Calculated properties

According to PBEsol, PrCuAl3 in I4mm has a cell volume (10 atoms) of 185.4 Å³ and a volume per atom of 18.54 Å³.
At the PBEsol level, LiVSe3 in Cm (remark: doubtful: it relaxed to a cell whose proportions differ from the given one's by over 8%) shows a cell volume of 239.5 Å³ and a number of formula units Z of 2.